orthorhombic MnP$_{2}$ (manganese diphosphide) (#58); DFT-r2SCAN; cell volume V: 81.42 Å³; number of formula units Z: 2; volume per atom: 13.57 Å³
zinc-blende mercuric selenide; PET-MAD-S 1.6 (machine-learned potential); cell volume V (8 atoms): 238.4 Å³
monoclinic LaAlTa$_{2}$O$_{8}$ (#8); DFT-r2SCAN; cell volume V: 346.4 Å³; number of atoms in the cell: 24
monoclinic AgGaP$_{2}$S$_{6}$ (#5); rVV10; cell volume V: 425.3 Å³; number of atoms in the cell: 20
triclinic Na$_{6}$Li$_{14}$Si$_{5}$O$_{20}$ (#1); DFT-r2SCAN; cell volume V (45 atoms): 465.3 Å³
rhombohedral CsVF$_{6}$ (cesium hexafluorovanadate(V)) (#166); DFT-r2SCAN; cell volume V (hexagonal axes, Z = 3): 423.6 Å³
trigonal SnGe$_{7}$C$_{4}$ (#156); BLYP; cell volume V (12 atoms): 209.5 Å³
tetragonal TiPd$_{2}$Cu (#139); DFT-PBEsol; cell volume V: 110.5 Å³; number of formula units Z: 2
hexagonal KZnP (#187); BEEF-vdW; cell volume V (3 atoms): 76.79 Å³
tetragonal SrAl$_{2}$Te$_{4}$ (#97); DFT-HSE06; cell volume V: 469.7 Å³; number of atoms in the cell: 14
monoclinic C$_{16}$H$_{12}$Cl$_{2}$OS (#4); r²SCAN+rVV10; cell volume V: 677.8 Å³; number of atoms in the cell: 64
triclinic Mg$_{2}$Zn$_{3}$S$_{2}$O$_{3}$ (#1); DFT-PBEsol; cell volume V: 146.9 Å³; number of atoms in the cell: 10
tetragonal YVO$_{4}$ (yttrium orthovanadate) (#141); LDA+U; cell volume V: 309.4 Å³; number of atoms in the cell: 24
tetragonal MoNi (#123); DFT-HSE06; cell volume V (Z = 1): 25.48 Å³
tetragonal In$_{2}$AlAsSb$_{2}$ (#119); PBEsol+D3; cell volume V: 357.8 Å³; number of formula units Z: 2
BeSi2CN2 (I-4m2); DFT-HSE06; cell volume V (Z = 2): 106.8 Å³
orthorhombic KFeO$_{2}$ (potassium ferrite) (#61); rev-vdW-DF2; cell volume V: 979.2 Å³; number of atoms in the cell: 64; volume per atom: 15.30 Å³
tetragonal GaAl$_{2}$PAs$_{2}$ (#119); DFT-r2SCAN; cell volume V (Z = 2): 264.1 Å³
tetragonal BaPtPb$_{3}$ (#107); DFT-r2SCAN; cell volume V (Z = 2): 300.4 Å³
SrAuAs (P63/mmc); HISS; cell volume V: 147.8 Å³; number of formula units Z: 2
hexagonal AuCN (gold cyanide) (#183); r²SCAN+rVV10; cell volume V: 48.57 Å³; number of atoms in the cell: 3; volume per atom: 16.19 Å³
FeIrCo12 (R-3); SevenNet-l3i5 (machine-learned potential); cell volume V (hexagonal axes): 470.7 Å³; number of formula units Z: 3
B3Al4NAs6 (R3m); PET-OMAD-S+D3(BJ) (machine-learned potential); cell volume V (hexagonal axes, Z = 3): 693.2 Å³
tetragonal Hf$_{2}$MoPd (#123); DFT-r2SCAN; cell volume V (4 atoms): 72.24 Å³; volume per atom: 18.06 Å³
CsAgI2 (P4/nmm); r²SCAN+rVV10; cell volume V (Z = 2): 331.4 Å³
monoclinic FeZrOF$_{5}$ (#6); r²SCAN+U; cell volume V (Z = 1): 112.8 Å³; volume per atom: 14.10 Å³
monoclinic In$_{8}$N$_{5}$Sb$_{3}$ (#6); DFT-PBE; cell volume V: 380.7 Å³; number of formula units Z: 1; volume per atom: 23.79 Å³
rhombohedral Cs$_{2}$AuBr (#160); PET-MAD-S 1.6 (machine-learned potential); cell volume V (hexagonal axes, Z = 3): 571.0 Å³
rhombohedral Tl$_{2}$SbBi (#160); DFT-PBEsol; cell volume V (hexagonal axes): 461.9 Å³; number of formula units Z: 3
rhombohedral ScAlO$_{3}$ (scandium aluminate) (#161); SevenNet-0 (machine-learned potential); cell volume V (hexagonal axes): 301.8 Å³; number of atoms in the cell: 30
rhombohedral HgIn$_{2}$Se$_{3}$ (#160); r²SCAN+rVV10; cell volume V (hexagonal axes, Z = 3): 531.5 Å³
ZnGeO2 (P4/nmm); vdW-DF-cx; cell volume V: 103.2 Å³; number of atoms in the cell: 8